First-principles data

Calculations on cubic Fe₃Sb in Fm3̄m with r2SCAN meta-GGA yield an unscreened free-carrier plasma energy ħω_p of 5.65 eV, a lowest plasmon energy of 19.84 eV, a Q_LSP (−ε′/ε″) at 633 nm of 0.21, a total solar absorptance of an opaque surface of 41 %, a daylight transmission at 10 nm thickness of 29 % and an average interband dielectric loss factor ε″ over the 800–2500 nm band of 13. Calculations on tetragonal URh₂Si₂ in I4/mmm with r2SCAN meta-GGA yield an unscreened free-carrier plasma energy ħω_p of 2.54 eV, a minimum unscreened plasma energy over polarizations of 1.85 eV, a lowest plasmon energy of 18.14 eV, a Q_LSP (−ε′/ε″) at 633 nm of 0.08, a total solar absorptance of an opaque surface of 43 % and a daylight transmission at 10 nm thickness of 25 %. Calculations on CaAl in Pmmn with r2SCAN meta-GGA yield an unscreened free-carrier plasma energy ħω_p of 2.14 eV, a minimum unscreened plasma energy over polarizations of 1.68 eV, a lowest plasmon energy of 11.66 eV, a Q_LSP (−ε′/ε″) at 633 nm of 0.28, a total solar absorptance of an opaque surface of 41 % and a daylight transmission at 10 nm thickness of 27 %. With r2SCAN meta-GGA, we obtain for orthorhombic Sc₂Ir₃Al₉ in Cmcm an unscreened free-carrier plasma energy ħω_p of 3.39 eV, a minimum unscreened plasma energy over polarizations of 2.45 eV, a lowest plasmon energy of 18.22 eV, a total solar absorptance of an opaque surface of 51 %, a daylight transmission at 10 nm thickness of 22 % and a width of the hyperbolic frequency range of 0.00 eV. With r2SCAN meta-GGA, we obtain for orthorhombic LaBeGe₂ in Cmcm an unscreened free-carrier plasma energy ħω_p of 4.97 eV, a minimum unscreened plasma energy over polarizations of 2.23 eV, a lowest plasmon energy of 14.76 eV, a total solar absorptance of an opaque surface of 40 %, a daylight transmission at 10 nm thickness of 22 % and a width of the hyperbolic frequency range of 0.00 eV. Calculations on cubic La₁₂InSi₆ in Im3̄ with r2SCAN meta-GGA yield an unscreened free-carrier plasma energy ħω_p of 1.29 eV, a lowest plasmon energy of 12.31 eV, a Q_LSP (−ε′/ε″) at 633 nm of 0.07, a total solar absorptance of an opaque surface of 44 %, a daylight transmission at 10 nm thickness of 25 % and an average interband dielectric loss factor ε″ over the 800–2500 nm band of 35. With r2SCAN meta-GGA, we obtain for cubic Zn₄GaAl in F4̄3m an unscreened free-carrier plasma energy ħω_p of 9.61 eV, a lowest plasmon energy of 13.14 eV, a Q_LSP (−ε′/ε″) at 633 nm of 3.3, a total solar absorptance of an opaque surface of 8 %, a daylight transmission at 10 nm thickness of 11 % and an average interband dielectric loss factor ε″ over the 800–2500 nm band of 115. With r2SCAN meta-GGA, we obtain for tetragonal Ti₂V₂Ni in I4/mmm an unscreened free-carrier plasma energy ħω_p of 3.33 eV, a lowest plasmon energy of 15.93 eV, a Q_LSP (−ε′/ε″) at 633 nm of 0.19, a total solar absorptance of an opaque surface of 38 %, a daylight transmission at 10 nm thickness of 22 % and an average interband dielectric loss factor ε″ over the 800–2500 nm band of 54. Calculations on YAuZn3 in P21/m with r2SCAN meta-GGA yield an unscreened free-carrier plasma energy ħω_p of 4.66 eV, a minimum unscreened plasma energy over polarizations of 4.39 eV, a lowest plasmon energy of 12.25 eV, a Q_LSP (−ε′/ε″) at 633 nm of 0.46, a total solar absorptance of an opaque surface of 33 % and a daylight transmission at 10 nm thickness of 21 %. With r2SCAN meta-GGA, we obtain for TiNbSn4 in I4/mcm an unscreened free-carrier plasma energy ħω_p of 3.41 eV, a minimum unscreened plasma energy over polarizations of 3.07 eV, a lowest plasmon energy of 15.64 eV, a total solar absorptance of an opaque surface of 44 %, a daylight transmission at 10 nm thickness of 25 % and a width of the hyperbolic frequency range of 0.00 eV. Calculations on TbNiBC in P4/nmm with r2SCAN meta-GGA yield an unscreened free-carrier plasma energy ħω_p of 3.37 eV, a minimum unscreened plasma energy over polarizations of 3.18 eV, a lowest plasmon energy of 14.40 eV, a total solar absorptance of an opaque surface of 50 %, a daylight transmission at 10 nm thickness of 27 % and a width of the hyperbolic frequency range of 0.00 eV. With r2SCAN meta-GGA, we obtain for MnBe12 in I4/mmm an unscreened free-carrier plasma energy ħω_p of 4.20 eV, a minimum unscreened plasma energy over polarizations of 3.76 eV, a lowest plasmon energy of 19.97 eV, a total solar absorptance of an opaque surface of 46 %, a daylight transmission at 10 nm thickness of 26 % and a width of the hyperbolic frequency range of 0.00 eV. With r2SCAN meta-GGA, we obtain for monoclinic YCoAl₁₁ in C2/m an unscreened free-carrier plasma energy ħω_p of 5.42 eV, a minimum unscreened plasma energy over polarizations of 4.32 eV, a lowest plasmon energy of 15.84 eV, a Q_LSP (−ε′/ε″) at 633 nm of 0.56, a total solar absorptance of an opaque surface of 25 % and a daylight transmission at 10 nm thickness of 12 %. Calculations on rhombohedral Cu₆Zn₈Si in R3̄ with r2SCAN meta-GGA yield an unscreened free-carrier plasma energy ħω_p of 5.96 eV, a minimum unscreened plasma energy over polarizations of 5.09 eV, a lowest plasmon energy of 13.70 eV, a Q_LSP (−ε′/ε″) at 633 nm of 0.80, a total solar absorptance of an opaque surface of 28 % and a daylight transmission at 10 nm thickness of 27 %. Calculations on orthorhombic Cu₆GaSi in Pmm2 with r2SCAN meta-GGA yield an unscreened free-carrier plasma energy ħω_p of 7.37 eV, a minimum unscreened plasma energy over polarizations of 6.79 eV, a lowest plasmon energy of 16.07 eV, a Q_LSP (−ε′/ε″) at 633 nm of 1.7, a total solar absorptance of an opaque surface of 26 % and a daylight transmission at 10 nm thickness of 52 %. Calculations on cubic Cu₂In in Fd3̄m with r2SCAN meta-GGA yield an unscreened free-carrier plasma energy ħω_p of 6.50 eV, a lowest plasmon energy of 13.26 eV, a Q_LSP (−ε′/ε″) at 633 nm of 0.87, a total solar absorptance of an opaque surface of 27 %, a daylight transmission at 10 nm thickness of 18 % and an average interband dielectric loss factor ε″ over the 800–2500 nm band of 44. With r2SCAN meta-GGA, we obtain for tetragonal Au₄Sn₂BiSb in I4/mmm an unscreened free-carrier plasma energy ħω_p of 8.86 eV, a minimum unscreened plasma energy over polarizations of 8.16 eV, a lowest plasmon energy of 9.90 eV, a Q_LSP (−ε′/ε″) at 633 nm of 1.0, a total solar absorptance of an opaque surface of 15 % and a daylight transmission at 10 nm thickness of 14 %. With r2SCAN+rVV10, we obtain for rhombohedral LaAuSbS in R3̄m an unscreened free-carrier plasma energy ħω_p of 2.43 eV, a minimum unscreened plasma energy over polarizations of 0.72 eV, a lowest plasmon energy of 11.38 eV, a total solar absorptance of an opaque surface of 59 %, a daylight transmission at 10 nm thickness of 38 % and a width of the hyperbolic frequency range of 0.18 eV. Calculations on Cu4Si in Imma with r2SCAN meta-GGA yield an unscreened free-carrier plasma energy ħω_p of 6.77 eV, a minimum unscreened plasma energy over polarizations of 6.39 eV, a lowest plasmon energy of 16.64 eV, a Q_LSP (−ε′/ε″) at 633 nm of 0.46, a total solar absorptance of an opaque surface of 32 % and a daylight transmission at 10 nm thickness of 32 %. With r2SCAN meta-GGA, we obtain for tetragonal Ta₆WRh in I4/mmm an unscreened free-carrier plasma energy ħω_p of 5.36 eV, a minimum unscreened plasma energy over polarizations of 4.24 eV, a lowest plasmon energy of 22.69 eV, a Q_LSP (−ε′/ε″) at 633 nm of 0.18, a total solar absorptance of an opaque surface of 36 % and a daylight transmission at 10 nm thickness of 19 %. With r2SCAN meta-GGA, we obtain for monoclinic SrSnSi in C2/m an unscreened free-carrier plasma energy ħω_p of 1.54 eV, a minimum unscreened plasma energy over polarizations of 1.03 eV, a lowest plasmon energy of 12.70 eV, a total solar absorptance of an opaque surface of 55 %, a daylight transmission at 10 nm thickness of 19 % and a width of the hyperbolic frequency range of 0.01 eV. With r2SCAN meta-GGA, we obtain for tetragonal CrRh₂Au in P4/mmm an unscreened free-carrier plasma energy ħω_p of 5.19 eV, a minimum unscreened plasma energy over polarizations of 3.40 eV, a lowest plasmon energy of 10.26 eV, a Q_LSP (−ε′/ε″) at 633 nm of 0.49, a total solar absorptance of an opaque surface of 28 % and a daylight transmission at 10 nm thickness of 14 %. With r2SCAN meta-GGA, we obtain for tetragonal Sr₂Zn₃Al₄Ge in P4̄m2 an unscreened free-carrier plasma energy ħω_p of 4.21 eV, a minimum unscreened plasma energy over polarizations of 3.03 eV, a lowest plasmon energy of 12.78 eV, a Q_LSP (−ε′/ε″) at 633 nm of 0.05, a total solar absorptance of an opaque surface of 39 % and a daylight transmission at 10 nm thickness of 21 %. Calculations on TiPd4Pt in Cmmm with r2SCAN meta-GGA yield an unscreened free-carrier plasma energy ħω_p of 4.35 eV, a minimum unscreened plasma energy over polarizations of 4.01 eV, a lowest plasmon energy of 8.75 eV, a Q_LSP (−ε′/ε″) at 633 nm of 0.16, a total solar absorptance of an opaque surface of 35 % and a daylight transmission at 10 nm thickness of 11 %.